Compound  Space group  Functional  Result
scandium niobium fluoride (ScNbF₈)  No. 38  HSE06+D3  volume of the conventional unit cell (Z = 2) 242.1 Å³
NaFeNb2O6  P42/nmc  r2SCAN meta-GGA  volume of the conventional unit cell (40 atoms) 450.8 Å³
AgCd2CoF8  Cmmm  r2SCAN+U  volume of the conventional unit cell (24 atoms) 339.6 Å³; volume per atom 14.15 Å³
copper scandium sulfide (CuScS₂)  No. 62  r2SCAN meta-GGA  volume of the conventional unit cell (16 atoms) 290.7 Å³